Formula, Space group, Method, States at the Fermi level [per eV per atom]
BaIn6Pd4, P-6m2, r²SCAN, 0.33